Computed values

With r²SCAN+rVV10 and r²SCAN, we obtain for AgCuGa2Te2Se2 [C2, #5] (remark: signs depend on the cell's orientation) a piezoelectric strain coefficient (d34) of -1.2 pC/N and a piezoelectric strain coefficient (d36) of 0.0 pC/N.

With r2SCAN, we obtain for VTa2W3 [P4/mmm] a resistivity times mean free path, ρλ (along c) of 8.086 10⁻¹⁶ Ω m².

Calculations on hafnium(IV) nitride (Hf3N4) [C2/c, #15] with r2SCAN yield a shear modulus of 113 GPa and a Young's modulus of 287 GPa.

Calculations on C14H16N14Zn [C2/m, #12] with r²SCAN + spin-orbit coupling yield a valence spin splitting of 0.00 meV, a valence spin splitting coefficient α of 0.00 eV Å, a conduction spin splitting of 0.00 meV and a conduction spin splitting coefficient α of 0.00 eV Å.

With r2SCAN, we obtain for Y3Pt8Ag [R3m, #160] a field gradient Vzz (Ag) of -0.66 ×10²¹ V/m² and a field gradient's asymmetry (Ag) of 0.00.

With r²SCAN+rVV10 with HSE06 band edges, we obtain for a substitutional fluorine impurity at the tellurium site in zinc-blende cadmium telluride a zero phonon line (hole capture at charge -1) of 0.83 eV, a relaxation energy (hole capture at charge -1) of 0.40 eV, a mean phonon energy (hole capture at charge -1) of 13 meV, a lower bound on the Huang Rhys factor (hole capture at charge -1) of 31.1, a classical barrier to nonradiative capture (hole capture at charge -1) of 0.11 eV and an emission peak if radiative (hole capture at charge -1) of 0.42 eV.

Calculations on CsInO [Cmce] with r²SCAN+rVV10 yield an interband ε2 (0.5 eV) of 21, an interband ε2 (0.75 eV) of 13, an interband ε2 (1 eV) of 7.8, an interband ε2 (1.25 eV) of 6.4, an interband ε2 (1.5 eV) of 3.8 and an interband ε2 (2 eV) of 1.3.

Calculations on a chemically disordered alloy of BiAl0.75Fe0.25O3 [R3c, #161] with HSE06 yield a theoretical band gap of 3.56 eV.

Calculations on hexagonal AlN(10-10) grown on hexagonal BeO(10-10) with r²SCAN+rVV10 yield a work of separation of 1.23 J/m², a shortest distance across of 1.69 Å and an interface dipole of 0.260 eV.

With r2SCAN, we obtain for BiPdTeO6 [P-31c, #163] (remark: In frozen waves, with the same functional and other k-points, the mode nearest to the one at 182 cm⁻¹ lies at 170, so that frequency is doubtful; In frozen waves, with the same functional and other k-points, the mode nearest to the one at 382 cm⁻¹ lies at 358, so that frequency is doubtful) a percent change of axes for 1 percent of volume (a) of 0.19 and a percent change of axes for 1 percent of volume (c) of 0.61.

Calculations on La2MgNbO6 [P21/c] (start: r²SCAN) with G0W0 from r²SCAN yield a band gap by G0W0 from r2SCAN of 1.50 eV, a least direct gap within one spin by G0W0 from r2SCAN of 1.50 eV, a splitting of the conduction edge between the spins by G0W0 from r2SCAN of 0.25 eV and a splitting of the valence edge between the spins by G0W0 from r2SCAN of 4.13 eV.

Calculations on WSn3S5Se3 [Cm, #8] with SevenNet-0 (machine-learned potential) yield a volume of 25.1 Å³ per atom.

With r2SCAN, we obtain for SrNiIn5 [P4/mmm] a permittivity at 633 nm (ε1) of -15 and a permittivity at 633 nm (ε2) of 27.

Calculations on V4FeNi5 [P4/mmm, #123] with r2SCAN yield a shear modulus of 91.8 GPa, a Young's modulus of 241 GPa, a Poisson ratio of 0.31, a density of 7.99 g/cm³, a hydrostatic bulk modulus of 217 GPa and a universal anisotropy index of 2.7.

Calculations on CrPd15Sb4 [P4/mmm] with r2SCAN yield a net moment of 0.00 μB per atom.

Calculations on SrRhH6 [R-3m] with HSE06 yield a theoretical band gap of 0.00 eV.